Task: estimate the DFT-HSE06 result for Ta₂VCo₂Ni [C2/m, monoclinic].
Answer: mean density of states in a window of roughly ±0.2 eV centred on E_F 0.501 states/eV per atom, G_VRH 134.0 GPa, Hill Young's modulus E_H 341.7 GPa, Hill-averaged Poisson ratio 0.275, polycrystalline longitudinal sound velocity 5.852 km s⁻¹ and transverse sound velocity v_t of the polycrystalline aggregate 3.258 km s⁻¹

Q: What does DFT (LDA) give for YFe₂GeSi [I4mm, tetragonal]?
A: The mean density of states in a window of roughly ±0.2 eV centred on E_F is 0.972 states/eV per atom and the largest local magnetic moment (spin contribution) is 0.000 Bohr magnetons.

Task: estimate the DFT-r2SCAN result for AlTa2W5 [Pm].
Answer: mean density of states in a window of roughly ±0.2 eV centred on E_F 0.583 states/eV per atom

Q: What does DFT-r2SCAN give for MoAlSi [Fdd2, orthorhombic] (fixed TaAlSi cell)?
A: The mean density of states in a window of roughly ±0.2 eV centred on E_F is 0.650 states/eV per atom, the unscreened plasma energy averaged over polarisation directions is 3.325 eV and the direction-averaged ρλ is 15.40 10⁻¹⁶ Ω m².

Task: estimate the DFT (LDA) result for LaLiAuAg [R3m, rhombohedral].
Answer: mean density of states in a window of roughly ±0.2 eV centred on E_F 0.818 states/eV per atom and mean magnitude of the group velocity on the Fermi surface 2.774 10⁵ m/s

Task: estimate the DFT-HSE06 result for KNp₂Te₆ [Immm, orthorhombic] (+1% equibiaxial strain in (001)).
Answer: mean density of states in a window of roughly ±0.2 eV centred on E_F 0.318 states/eV per atom

Q: What does r2SCAN-L give for C49-titanium disilicide?
A: The mean density of states in a window of roughly ±0.2 eV centred on E_F is 0.260 states/eV per atom.

Q: What does DFT-PBEsol give for Sc₅Ir₄Ga [P4/mmm, tetragonal] (remark: doubtful)?
A: The mean density of states in a window of roughly ±0.2 eV centred on E_F is 0.292 states/eV per atom.

Q: What does LDA (VWN) give for TiRh2 [Cmmm] (+0.5% biaxial strain in the (001) plane)?
A: The mean density of states in a window of roughly ±0.2 eV centred on E_F is 0.710 states/eV per atom.

Q: What does DFT-r2SCAN give for CrMn2Ga [Fm-3m] (+1.2% biaxial strain in the (001) plane) (remark: doubtful: the run may have ended in a false, metastable or unconverged electronic or spin state)?
A: The mean density of states in a window of roughly ±0.2 eV centred on E_F is 0.888 states/eV per atom, the mean magnitude of the group velocity on the Fermi surface is 3.739 10⁵ m/s, the spin polarization near the Fermi level is -39.80 %, the largest local magnetic moment (spin contribution) is 3.925 Bohr magnetons, the strain energy is 0.126 meV per atom and the average in-plane normal stress (+ tensile, − compressive) is 0.004 GPa.

Task: estimate the DFT-r2SCAN result for Zr₂PtPd [P2₁/m, monoclinic] (remark: doubtful).
Answer: mean density of states in a window of roughly ±0.2 eV centred on E_F 0.434 states/eV per atom

Task: estimate the MS2 result for BaCuGe2 [R-3m] (remark: doubtful: the average over energy may be far from the value at the Fermi level itself, and can even change the other way).
Answer: mean density of states in a window of roughly ±0.2 eV centred on E_F 0.358 states/eV per atom